At the r²SCAN level, cubic ordered Mg0.25Zn0.75Se [P-43m, no. 215] shows a per-axis u_rms of Mg at T = 0 K of 5.9 pm, a per-axis u_rms of Mg at T = 300 K of 11.3 pm, a per-axis u_rms of Zn at T = 0 K of 4.9 pm, a per-axis u_rms of Zn at T = 300 K of 11.4 pm, a per-axis u_rms of Se at T = 0 K of 4.3 pm and a per-axis u_rms of Se at T = 300 K of 9.9 pm.

According to r2SCAN+rVV10, an aluminum (111)/IGZO (11-20) stack has a shortest interatomic distance across the interface of 1.80 Å and an interface dipole (ID) of 0.182 eV.

According to HSE, a random alloy of CaAlGa3O7 [C2/c] has a theoretical energy band gap of 4.76 eV.

According to LDA, trigonal ordered Mg0.125Cd0.875S [P3m1, no. 156] has a me* of 0.13 m_e.